Within r2SCAN shifted to the HSE06 gap, Cs3Cr2O8H (C2/m, #12) is found to have a refractive index at long wavelengths of 1.84, an electronic permittivity of 3.40, a refractive index at 589 nm of 1.90, a birefringence at long wavelengths of 0.111, a birefringence at 589 nm of 0.122 and a Abbe number of 21.